Q: What does r²SCAN+rVV10 give for monolayer InSe on NbN(100) (remark: the sheet didn't stay whole)?
A: The spacing is 2.77 Å, the work function of the contact is 3.18 eV and the change of vacuum level on adding the sheet is 1.29 eV.

Task: estimate the TASK result for F6Li2Te (P312, no. 149).
Answer: mean electron effective mass 2.00 electron masses

Q: What does r²SCAN give for wurtzite-stannite CZGS?
A: The rms displacement at 298 K (Ge, a) is 0.084 Å, the rms displacement at 298 K (Ge, b) is 0.084 Å, the rms displacement at 298 K (Ge, c) is 0.081 Å, the rms displacement at 298 K (S, a) is 0.091 Å, the rms displacement at 298 K (S, b) is 0.089 Å and the rms displacement at 298 K (S, c) is 0.087 Å.

Q: What does r²SCAN give for the (001) surface of GdAl22O34 (P-1) (ending in half a plane of GdO2 over 2 Al, from the bulk band edges)?
A: The surface ionization energy is 3.2 eV.

Task: estimate the r²SCAN+rVV10 result for germanium difluoride (P2_12_12_1, no. 19).
Answer: electron density of states mass 1.8 m_e, effective density of conduction states at 300 K 6.2e+19 per cm³, distance to the next conduction band 0.09 eV, hole mass 2.5 m_e, hole density of states mass 2.5 m_e and effective density of valence states at 300 K 9.7e+19 per cm³

Task: estimate the r²SCAN result for CsLi2AsBr6 (R-3).
Answer: lowest optical phonon at the zone centre (negative if imaginary) 32.24 cm⁻¹, mean electronic relative permittivity 3.257, long-wavelength refractive index (mean over directions) 1.805 and birefringence (extraordinary less ordinary index) -0.216

Task: estimate the HSE06 result for Hg2P4SiSn (I-4, no. 82).
Answer: mean electron effective mass 0.09 electron masses

Q: What does r²SCAN+rVV10 give for amorphous Ti0.92La0.08O1.96 (remark: a learned potential made the glass; this method failed its lab check; its conductivities tend to be low)?
A: The Allen-Feldman thermal conductivity at 300 K is 1.14 W/(m K) and the thermal diffusivity at 300 K is 0.435 mm²/s.

Q: What does r²SCAN give for YNi2Ge (R-3m)?
A: The permittivity at 633 nm (ε1) is -6.7 and the permittivity at 633 nm (ε2) is 14.

Q: What does r²SCAN+rVV10 give for BaZnCl4 (Pbcn)?
A: The field gradient Vzz (Ba) is -3.32 ×10²¹ V/m², the field gradient's asymmetry (Ba) is 0.75, the quadrupole coupling size (Ba) is 18.9 MHz, the highest NQR line (Ba) is 10.3 MHz, the field gradient Vzz (Zn) is -1.66 ×10²¹ V/m² and the field gradient's asymmetry (Zn) is 0.37.

Task: estimate the r²SCAN result for CaCd5 (P6/mmm, no. 191) (fixed CaAu5 cell).
Answer: resistivity times mean free path, ρλ (along c) 12.62 10⁻¹⁶ Ω m²

Task: estimate the r²SCAN result for CuNbPt2 (I4/mmm, no. 139).
Answer: permittivity at 633 nm (ε1) 15 and permittivity at 633 nm (ε2) 20

Q: What does r²SCAN give for β′-molybdic oxide (P2_1/c, no. 14)?
A: The elastic constant (C11) is 139 GPa, the elastic constant (C12) is 9.6 GPa, the elastic constant (C13) is 5.2 GPa, the elastic constant (C22) is 74.9 GPa, the elastic constant (C23) is 15.0 GPa and the elastic constant (C33) is 62.3 GPa.

Q: What does r²SCAN+rVV10 give for C17H17N3O2S (P2_1, no. 4)?
A: The energy above hull is 281 meV/atom, the cohesive energy is 4.88 eV/atom and the density is 1.34 g/cm³.

Q: What does r²SCAN give for Sc2Rh5SnSi2 (P4/mbm)?
A: The field gradient Vzz (Sc) is 2.38 ×10²¹ V/m², the field gradient's asymmetry (Sc) is 0.22, the quadrupole coupling size (Sc) is 12.7 MHz, the highest NQR line (Sc) is 2.70 MHz, the field gradient Vzz (Sn) is 2.14 ×10²¹ V/m² and the field gradient's asymmetry (Sn) is 0.00.

Task: estimate the r²SCAN+rVV10 result for CrPS3 (C2/m, no. 12).
Answer: bulk modulus 35 GPa

Task: estimate the r²SCAN+rVV10 result for cubic Rh2P (111) grown on cubic K2PtCl6 (111).
Answer: shortest distance across 2.45 Å and interface dipole -0.26 eV

Task: estimate the r²SCAN result for La2ZnIn2 (C2/m).
Answer: electrons per atom (filled shells, In 5s) 1.2, band centre from the Fermi level (filled shells, In 5s) -5.38 eV, electrons per atom (filled shells, In 5p) 2.4 and band centre from the Fermi level (filled shells, In 5p) -1.55 eV

Q: What does r²SCAN+rVV10 give for cubic AlP (110) grown on tetragonal AlGaAs2 (100) [zincblende (110)]?
A: The work of separation is 2.13 J/m², the shortest distance across is 2.38 Å and the interface dipole is 0.07 eV.

Task: estimate the r²SCAN result for AuCo6Y12 (Im-3, no. 204).
Answer: formation energy -0.1 eV per atom

Q: What does HSE06 + spin-orbit coupling give for n-type carriers in O3Rb2Sn2 (R-3m, no. 166)?
A: The Seebeck coefficient at 900 K (doping 1e+18 per cm³) is -572 μV/K, the Seebeck coefficient at 900 K (doping 1e+19 per cm³) is -378 μV/K, the Seebeck coefficient at 900 K (doping 1e+20 per cm³) is -205 μV/K and the Seebeck coefficient at 900 K (doping 1e+21 per cm³) is -87 μV/K.

Task: estimate the PBEsol result for the (110) Cl6KV surface (F-43m, no. 216) (6.8 Å slab).
Answer: surface ionization energy 7.1 eV

Task: estimate the r²SCAN result for Mg2SnS4 (P-3m1).
Answer: mean electron effective mass 0.29 electron masses

Q: What does r²SCAN with HSE06 band edges give for the Fe(Y) defect in BiO3Y (Pnma, no. 62) (growth conditions giving the lowest defect formation energy) (remark: further charges may be stable)?
A: The formation energy with Fermi level in mid gap is 1.21 eV.